{"formula": "HfGe₂TiO₈", "sg": "I4̄", "xc": "r2SCAN", "unit-cell volume [Å³]": 237.5, "number of atoms in the cell": 24}
{"formula": "Cd6Se3Te2S", "sg": "P31m", "xc": "LDA", "unit-cell volume [Å³]": 346.2, "number of atoms in the cell": 12}